DFT results

compound	symmetry	theory	result
HgZnSeTe	P3m1	LDA	cell volume V 326.5 Å³; number of formula units Z 3
bcc aluminum	-	CHGNet 0.3.0 (machine-learned potential)	unit cell volume (2 atoms) 34.28 Å³
LiCs2AsI6	P4/mmm	PBE	unit-cell volume 432.4 Å³; number of formula units Z 1
MnCo2O3	Cmc21	r2SCAN+U	volume of the unit cell 297.1 Å³; number of formula units Z 4
In8P3As5	Amm2	LDA	unit cell volume 850.7 Å³; number of formula units Z 2; volume per atom 26.58 Å³
Sc3Rb3Te4Se2	C2/m	PBEsol	cell volume 739.1 Å³; number of atoms in the cell 24
Co4LuB4	P42212	r2SCAN	volume of the unit cell (18 atoms) 177.5 Å³
Li9NSe3	Pm-3m	r2SCAN	unit cell volume 185.1 Å³; number of formula units Z 1
AuPdV	Imm2	LDA	unit cell volume (Z = 2) 85.50 Å³; volume per atom 14.25 Å³
In3AlB2N6	P31m	PBE	unit cell volume 137.5 Å³; number of atoms in the cell 12
InAuSm	P-62m	r2SCAN	volume of the unit cell 212.7 Å³; number of formula units Z 3
SnInCaH	P3m1	optB88-vdW	volume of the unit cell 92.09 Å³; number of formula units Z 1
Hg2MnLu	P4/mmm	MACE-MPA-0 (machine-learned potential)	cell volume V 84.83 Å³; number of atoms in the cell 4; volume per atom 21.21 Å³
tetragonal sodium tantalum oxide	P4/mbm	PBEsol	cell volume V (10 atoms) 119.3 Å³
RbBaSrCd6	Imm2	r2SCAN	cell volume (Z = 4) 1130 Å³; volume per atom 31.39 Å³
Sn2Pb2TeSSe2	Pm	HISS	unit cell volume 237.7 Å³; number of formula units Z 1